DFT results

According to DFT-PBEsol, Ba3SrAg4As2Sb2 (No. 8) has a unit cell volume of 669.8 Å³ and a number of formula units Z of 2.

According to r2SCAN+rVV10, KCrBr3 (No. 9) has a unit cell volume (Z = 8) of 1140 Å³.

According to DFT-r2SCAN, InGaAl2Bi3As (Pmm2) has a unit cell volume of 248.1 Å³ and a number of formula units Z of 1.

At the DFT (LDA) level, MgCd3S4 (No. 12) shows a unit cell volume of 304.2 Å³, a number of formula units Z of 2 and a volume per atom of 19.02 Å³.

At the DFT-PBEsol level, Ta3NbCr8 (No. 156) shows a unit cell volume of 161.7 Å³ and a number of formula units Z of 1.

At the DFT-r2SCAN level, CaAgF3 (No. 161) shows a unit cell volume (hexagonal axes) of 465.0 Å³ and a number of atoms in the cell of 30.

According to DFT-PBEsol, IrPtGeSi (No. 26) has a unit cell volume (Z = 2) of 120.8 Å³ and a volume per atom of 15.11 Å³.

According to r2SCAN+rVV10, Hf5S2Se6Te2 (No. 156) has a unit cell volume of 385.3 Å³, a number of formula units Z of 1 and a volume per atom of 25.68 Å³.

At the SevenNet-0 (machine-learned potential) level, InGa5Al2As8 (C2) shows a unit cell volume of 780.8 Å³, a number of formula units Z of 2 and a volume per atom of 24.40 Å³.

At the DFT-r2SCAN level, Ta3Pd2 (I4/mmm) shows a unit cell volume of 166.9 Å³ and a number of formula units Z of 2.

At the DFT-PBEsol level, NaCuC2 (No. 123) shows a unit cell volume of 67.80 Å³ and a number of atoms in the cell of 4.

According to MACE-MPA-0 (machine-learned potential), ScOF (R-3m) has a unit cell volume (hexagonal axes) of 199.9 Å³, a number of formula units Z of 6 and a volume per atom of 11.11 Å³.

At the rVV10 level, CoPt4Zn (No. 123) shows a unit cell volume of 89.85 Å³, a number of formula units Z of 1 and a volume per atom of 14.98 Å³.

According to DFT-PBE, orthorhombic Sr2Si (Pnma) has a unit cell volume of 402.3 Å³ and a number of atoms in the cell of 12.

According to DFT-r2SCAN, MnIn4SnS8 (No. 160) has a unit cell volume (hexagonal axes) of 968.1 Å³, a number of formula units Z of 3 and a volume per atom of 23.05 Å³.

At the SevenNet-l3i5 (machine-learned potential) level, BaSrTiSnO6 (No. 216) shows a unit cell volume of 539.7 Å³ and a number of formula units Z of 4.

According to MS1, NaLiMgS2 (No. 156) has a unit cell volume of 97.49 Å³ and a number of formula units Z of 1.

At the DFT (LDA) level, half-Heusler HfIrAs (F-43m) shows a unit cell volume of 218.6 Å³ and a number of formula units Z of 4.

At the DFT-PBEsol level, Rb3AgCl4 (Pm-3m) shows a unit cell volume of 247.8 Å³, a number of atoms in the cell of 8 and a volume per atom of 30.97 Å³.

According to DFT-r2SCAN, Nb2InB (No. 194) has a unit cell volume of 132.2 Å³ and a number of formula units Z of 2.

At the DFT-HSE06 level, Cu2CdO2 (P41212) shows a unit cell volume of 284.0 Å³ and a number of formula units Z of 4.

At the r2SCAN+rVV10 level, CsCe2CuS4 (Cmcm) shows a unit cell volume of 838.4 Å³ and a number of formula units Z of 4.

According to DFT-r2SCAN, HfNb2 (No. 227) has a unit cell volume (Z = 8) of 475.2 Å³.

At the r2SCAN+D4 level, Li7Bi2S3Br7 (No. 156) shows a unit cell volume (Z = 1) of 471.8 Å³ and a volume per atom of 24.83 Å³.

According to DFT-PBEsol, Zn4SSeTe2 (No. 38) has a unit cell volume of 774.2 Å³, a number of formula units Z of 4 and a volume per atom of 24.20 Å³.

At the rigid-ion Morse (force field) level, Sr2ZrTiO6 (No. 99) (remark: doubtful) shows a unit cell volume of 133.2 Å³, a number of formula units Z of 1 and a volume per atom of 13.31 Å³.

At the PET-OMat-S (machine-learned potential) level, Ru5NiIr5Co (Imm2) shows a unit cell volume of 328.2 Å³ and a number of atoms in the cell of 24.

According to r2SCAN+rVV10, Cs2PbIBrCl2 (No. 107) has a unit cell volume of 582.5 Å³, a number of atoms in the cell of 14 and a volume per atom of 41.61 Å³.

According to DFT-PBEsol, HfMo5 (No. 65) has a unit cell volume (Z = 2) of 191.9 Å³.

At the DFT-PBE level, Ge2Sb2Te5 (No. 8) shows a unit cell volume (18 atoms) of 593.4 Å³.

According to DFT-r2SCAN, LaLu3S6 (P21/m) has a unit cell volume (Z = 2) of 458.4 Å³ and a volume per atom of 22.92 Å³.

At the DFT-HSE06 level, LiCdPS4 (No. 82) shows a unit cell volume (Z = 2) of 332.4 Å³.